First-principles data

LDA predicts that hcp Zn (space group No. 194) has a shear modulus of a randomly oriented polycrystal of 46.9 GPa, an E_iso of 121 GPa, an aggregate Poisson's ratio of 0.293, a C11 of 211 GPa and a C12 of 64.4 GPa. As measured, Zn (P63/mmc) has a shear modulus of 37.9 GPa, a Young's modulus of 105 GPa (rolled), a Poisson's ratio of 0.25 (hcp), a C11 of 163 GPa (hexagonal, single crystal) and a C12 of 34.2 GPa (hcp).